First-principles data

compound, symmetry, functional, result
BaInCuTe2Se, Cmc2_1, r²SCAN, unit cell volume 700.1 Å³; number of formula units Z 4; volume per atom 29.17 Å³
Y2ScN3, Immm, r²SCAN, unit cell volume 163.2 Å³; number of atoms in the cell 12
La2Zn2Sn, Immm, HSE, unit-cell volume 259.8 Å³; number of formula units Z 2
NiAu4In, P4/mmm, r²SCAN, cell volume (6 atoms) 102.1 Å³; volume per atom 17.02 Å³
HfMo2VC4, P4/mmm, r2SCAN+SOC, volume of the unit cell 84.07 Å³; number of formula units Z 1
Tl2HgI4, Fd-3m, r2SCAN+rVV10, cell volume 2479 Å³; number of atoms in the cell 56
Li2BrI, Cm, GGA-PBEsol, conventional cell volume (16 atoms) 446.8 Å³; volume per atom 27.93 Å³
Cs3Ag4C16F7, Pm, r2SCAN+rVV10, conventional cell volume (Z = 1) 433.8 Å³; volume per atom 14.46 Å³
AgGaPH, P3m1, GGA-PBEsol, volume of the conventional unit cell (4 atoms) 60.79 Å³
Pb2Ta2O7, C2/m, SevenNet-l3i5 (machine-learned potential), cell volume (22 atoms) 412.0 Å³; volume per atom 18.73 Å³
AgCd2GaSe4, Pm, GGA-PBEsol, unit cell volume 212.5 Å³; number of atoms in the cell 8; volume per atom 26.56 Å³
LaRuSi, P4/nmm, vdW-DF3-opt2, volume of the unit cell 126.8 Å³; number of atoms in the cell 6